## ZnIn₂Te₃Se (P1), N incorporated on the Te sublattice, Wyckoff position 1a (0.39, 0.36, 0.73)
HSE06 hybrid DFT results
remark: further charges may be stable
(1-/0) CTL above the VBM: 0.37 eV
(1-/0) CTL below the CBM: 1.28 eV